Task: estimate the r2SCAN+rVV10 result for La₂SnSe in P4/mmm.
Answer: total magnetic moment per formula unit 0.00 μB